Mg3Pt2AuGa3 in P-62m by DFT-r2SCAN => density of states at the Fermi energy including spin-orbit interaction 0.33 per eV per atom
BaCuAl3 in I4mm by PET-OMat-S (machine-learned potential) => lowest ω_opt(Γ) (< 0 if imaginary) 95.56 1/cm
AgNi8In3 in R3m, at 5 GPa by DFT-r2SCAN => electronic density of states near the Fermi level (within about 0.4 eV) 0.996 states/eV per atom
AgB2O4 in I-42d by DFT-r2SCAN => Pugh's ductility index (B/G) 1.85, speed of longitudinal sound waves 7.93 km s⁻¹, speed of sound (transverse waves) 4.44 km s⁻¹, v_m 4.95 km s⁻¹, Debye temperature θ_D 687 K, theoretical minimum κ_L 2.0 W/mK